Calculated properties

When the (H_i–O_i) defect complex in HfO2 (Pca2_1) is calculated with HSE06, the binding energy of the complex (positive = bound) for Fermi level in the middle of the gap is 0.83 eV and the binding energy of the complex (positive = bound) for neutral pair from neutral constituents is 2.99 eV.
When SnPdCe (Pnma) is calculated with r2SCAN, the total magnetic moment per atom is 0.00 μ_B/atom.
When Sn9Au7Sr4 (P-4m2) is calculated with r2SCAN, the E_f is -0.54 eV/atom.
When MoNa4O5 (P-1) is calculated with r2SCAN, the modulus of elasticity in shear is 38.0 GPa, the Young's modulus (Y) is 92.5 GPa, the Poisson's coefficient ν is 0.22, the ρ is 3.58 g/cm3, the bulk modulus of elasticity is 54.1 GPa and the elastic anisotropy index Aᵁ is 0.32.
When the O_i defect in NbLi3O4 (P2/c) (growth conditions giving the lowest defect formation energy) is calculated with r2SCAN with HSE06 band edges, the defect formation energy at mid-gap is 2.51 eV.
When ZnCdMg2Se4 (Cm) (+1.6% isotropic strain within the (001) plane) is calculated with PBEsol, the static relative permittivity is 9.0.
We ran r2SCAN on RuPtSrO6 (P312) and found that its electric field gradient V_zz at Sr is -2.29 ×10²¹ V/m², its electric field gradient asymmetry η at the strontium nucleus is 0.00, its magnitude of C_Q(Sr) is 16.9 MHz, its highest zero-field quadrupole resonance frequency of the Sr nuclei is 2.82 MHz, its electric field gradient V_zz at Ru is 2.03 ×10²¹ V/m² and its electric field gradient asymmetry η at the ruthenium nucleus is 0.00.
When RhAuSr2O6 (C2/m) is calculated with r2SCAN+SOC, the Rh orbital moment for magnetization along the b axis is 0.054 μ_B.